DFT results

r2SCAN + spin-orbit coupling predicts that Cr2Ni5Rh (Immm) has a magnetic anisotropy constant of 0.22 MJ/m³, a magnetic anisotropy energy of 0.018 meV per magnetic atom, a magnetic anisotropy field of 1.3 T, a magnetic hardness parameter of 1.22, a bound on the energy product of 37 kJ/m³ and a spin magnetisation of 0.43 T.

r2SCAN + spin-orbit coupling gives Ba3MnS5 (I4/mcm) a magnetic anisotropy constant of -0.25 MJ/m³ and a magnetic anisotropy energy of -0.38 meV per magnetic atom.

r2SCAN + spin-orbit coupling gives CrNi5Pt6 (Immm) a magnetic anisotropy constant of 0.75 MJ/m³, a magnetic anisotropy energy of 0.12 meV per magnetic atom, a magnetic anisotropy field of 8.8 T, a magnetic hardness parameter of 4.55, a bound on the energy product of 9 kJ/m³ and a spin magnetisation of 0.21 T.

r2SCAN + spin-orbit coupling predicts that KMnF4·H2O (C2/c) has a magnetic anisotropy constant of 0.49 MJ/m³ and a magnetic anisotropy energy of 0.33 meV per magnetic atom.

r2SCAN + spin-orbit coupling predicts that CsCrF3 (I4/mcm) has a magnetic anisotropy constant of -0.40 MJ/m³ and a magnetic anisotropy energy of -0.21 meV per magnetic atom.

r2SCAN + spin-orbit coupling predicts that rhombohedral lithium iron(III) phosphate has a magnetic anisotropy constant of -0.053 MJ/m³ and a magnetic anisotropy energy of -0.037 meV per magnetic atom.

r2SCAN + spin-orbit coupling predicts that iseite (Mn2Mo3O8) has a magnetic anisotropy constant of 0.14 MJ/m³ and a magnetic anisotropy energy of 0.063 meV per magnetic atom.

r2SCAN + spin-orbit coupling gives C14H12MnN2O4S (P-1) a magnetic anisotropy constant of 0.040 MJ/m³ and a magnetic anisotropy energy of 0.082 meV per magnetic atom.

r2SCAN + spin-orbit coupling gives Fe2Pd9Ag (P4/mmm) a magnetic anisotropy constant of -0.32 MJ/m³ and a spin magnetisation of 0.64 T.

r2SCAN + spin-orbit coupling gives Hf2TaFe3 (P4/mmm) a magnetic anisotropy constant of 2.16 MJ/m³ and a magnetic anisotropy energy of 0.41 meV per magnetic atom.

r2SCAN + spin-orbit coupling gives La6FeAl2 (P-62m) a magnetic anisotropy constant of 0.037 MJ/m³ and a magnetic anisotropy energy of 0.064 meV per magnetic atom.

r2SCAN + spin-orbit coupling predicts that Fe2TaGa (Fm-3m) has a magnetic anisotropy constant of 1.99 MJ/m³ and a magnetic anisotropy energy of 0.33 meV per magnetic atom.

r2SCAN + spin-orbit coupling gives Zr2MnGa8 (P4/mmm) a magnetic anisotropy constant of -0.30 MJ/m³ and a magnetic anisotropy energy of -0.34 meV per magnetic atom.

r2SCAN + spin-orbit coupling predicts that MgFeP (P4/nmm) has a magnetic anisotropy constant of -0.41 MJ/m³ and a magnetic anisotropy energy of -0.11 meV per magnetic atom.

r2SCAN + spin-orbit coupling predicts that Cs2CrAs2 (Ibam) has a magnetic anisotropy constant of 0.11 MJ/m³, a magnetic anisotropy energy of 0.12 meV per magnetic atom and a spin magnetisation of 0.13 T.

r2SCAN + spin-orbit coupling predicts that K4W2OCl10 (I4/mmm) has a magnetic anisotropy constant of -3.50 MJ/m³ and a magnetic anisotropy energy of -4.8 meV per magnetic atom.

r2SCAN + spin-orbit coupling gives WCo3 (P-6m2) a magnetic anisotropy constant of -6.19 MJ/m³ and a magnetic anisotropy energy of -0.63 meV per magnetic atom.

r2SCAN + spin-orbit coupling predicts that CrZrSnO6 (P42nm) has a magnetic anisotropy constant of 0.080 MJ/m³ and a magnetic anisotropy energy of 0.051 meV per magnetic atom.

r2SCAN + spin-orbit coupling gives YVFe11 (Imm2) a magnetic anisotropy constant of 0.30 MJ/m³, a magnetic anisotropy energy of 0.027 meV per magnetic atom, a magnetic anisotropy field of 0.45 T, a magnetic hardness parameter of 0.37, a bound on the energy product of 440 kJ/m³ and a spin magnetisation of 1.68 T.

r2SCAN + spin-orbit coupling predicts that LaNi4Cu (P-6m2) has a magnetic anisotropy constant of -0.16 MJ/m³, a magnetic anisotropy energy of -0.021 meV per magnetic atom and a spin magnetisation of 0.14 T.

r2SCAN + spin-orbit coupling gives Mn2Co (Imma) a magnetic anisotropy constant of 0.30 MJ/m³, a magnetic anisotropy energy of 0.024 meV per magnetic atom, a magnetic anisotropy field of 0.49 T, a magnetic hardness parameter of 0.40, a bound on the energy product of 408 kJ/m³ and a spin magnetisation of 1.53 T.

r2SCAN + spin-orbit coupling predicts that Li2CdIrF8 (Cmmm) has a magnetic anisotropy constant of 14.1 MJ/m³, a magnetic anisotropy energy of 13 meV per magnetic atom and a spin magnetisation of 0.08 T.

r2SCAN + spin-orbit coupling gives RhPd12Au3 (P4/mmm) a magnetic anisotropy constant of 0.17 MJ/m³, a magnetic anisotropy energy of 0.27 meV per magnetic atom, a magnetic anisotropy field of 1.9 T, a magnetic hardness parameter of 2.01, a bound on the energy product of 11 kJ/m³ and a spin magnetisation of 0.23 T.